DFT results

compound; space group; functional; result
NiIn2Te4; P-3m1; r²SCAN; "shear modulus 12 GPa; Young's modulus 31 GPa"
KNa2BN2; I4/mmm; r²SCAN; "shear modulus 9.5 GPa; Young's modulus 26.6 GPa; Poisson ratio 0.41; density 2.26 g/cm³; hydrostatic bulk modulus 48.2 GPa; universal anisotropy index 38"
Fe3Pt4Al; P4/mmm; r²SCAN; "shear modulus 88 GPa; Young's modulus 231 GPa"
YScIr; Pnma; r²SCAN; "shear modulus 19.0 GPa; Young's modulus 53.4 GPa; Poisson ratio 0.41; density 8.21 g/cm³; hydrostatic bulk modulus 94.4 GPa; universal anisotropy index 1.7"